Bi₂(CN₂)₃ in R3̄c, No. 167
functional: r2SCAN
conventional cell volume (hexagonal axes, Z = 6): 1191 Å³